Formula & Symmetry & Theory & Atomic volume [Å³/atom] \\
\hline
Nb$_{3}$ZnLiO$_{9}$ & #9 & r2SCAN meta-GGA & 11.6 \\